Crystal	Space group	Method	Remark	Formation enthalpy [eV atom⁻¹]
PdNaGe	P4/nmm	r²SCAN	-	-0.40
CaLiF3	R3c	r2SCAN+rVV10	-	-3.78
ScLiO2	I4_1/amd	PBE	-	-2.99
MgTiS2	R-3m	r²SCAN	-	-1.51
BiTeO3F	P2_1/c	r2SCAN+D4	-	-1.53
TaMo2	I4/mmm	PBEsol	-	-0.17
TiTaC2	R3m	optB88-vdW	doubtful: it includes the strain energy of another functional's geometry	-0.32
CrBaSe3	P-1	r2SCAN+rVV10	-	-1.38